Q: What does PBEsol give for TlInB₂O₆ [R3̄]?
A: The volume of the conventional unit cell (hexagonal axes, Z = 3) is 328.6 Å³.